r2SCAN+rVV10 run on antifluorite Ag₂Te finished: magnetic moment = 0.00 μB/formula unit
r2SCANh run on AsLiO₃ in Pnma, #62 finished: magnetic moment = 0.00 μB/formula unit